Computed values

r²SCAN run on tetragonal Pt2RhSb (001) surface (P4/mmm, #123), outermost layer 2 Pt, subsurface RhSb finished: workfunction = 5.3 eV